Computed values

[r²SCAN+SOC] NiAu3 (space group P4/mmm), neutral C interstitial, periodic cell with 32 atoms (remark: doubtful: the average over energy may be far from the value at the Fermi level itself, and can even change the other way): density of states within about 0.4 eV of the Fermi level = 0.531 states/eV per atom
[GGA-PBEsol] Ca2AuAg (space group Fm-3m), Pd substituting for Au, 1 in 8: density of states within about 0.4 eV of the Fermi level = 0.601 states/eV per atom
[GGA-PBEsol] TiFe2Ga (space group P4/mmm): density of states within about 0.4 eV of the Fermi level = 1.151 states/eV per atom, largest spin moment on one atom = 0.281 μB
[rev-vdW-DF2] ordered PbS1.5Se0.25Te0.25 (space group R3m), same cell size and shape as Sn4S6SeTe: density of states within about 0.4 eV of the Fermi level = 0.407 states/eV per atom
[GGA-PBEsol] Fr2RbSb (space group P63/mmc), P-on-Sb substitution, substitution level 1/8: density of states within about 0.4 eV of the Fermi level = 0.664 states/eV per atom
[r²SCAN] Ti8Si2C3N3 (space group P-3m1), Zr-on-Ti substitution (next to 6 N), 12.5% Zr doping: density of states within about 0.4 eV of the Fermi level = 0.305 states/eV per atom
[r²SCAN] Ba4BiTeO (space group P21/m), neutral Ba vacancy (14-fold site), periodic cell with 28 atoms: density of states within about 0.4 eV of the Fermi level = 0.510 states/eV per atom
[r²SCAN] Ni7RuSi12 (space group C222): density of states within about 0.4 eV of the Fermi level = 0.388 states/eV per atom